Calculated properties

Compound	Space group	Theory	Remark	Net magnetic moment [μB per formula unit]
Fe2Ru4GaAl	#123	r2SCAN	-	0.00
Li3SbS4	Pmn21	r2SCAN	-	0.00
IrCo5	#12	LDA	-	7.14
AgMnTiI6	#149	r²SCAN+U+rVV10	the magnetic order is undecided	6.00